Simulation summary

Compound & Symmetry & Theory & Result \\
\hline
PdYMg$_2$ & Cmcm & PBEsol & unit-cell volume 343.7 Å³; number of formula units Z 4 \\
AlScCS & P6$_3$mc & r2SCAN+rVV10 & unit-cell volume (8 atoms) 118.7 Å³ \\
InB$_2$P$_2$Sb & P3m1 & HSE06 & unit-cell volume 108.6 Å³; number of formula units Z 1 \\
ordered Si$_{0.5}$Ge$_{0.5}$ & R$\bar{3}$m & GFN1-xTB (tight binding) & unit-cell volume (hexagonal axes, 12 atoms) 276.5 Å³ \\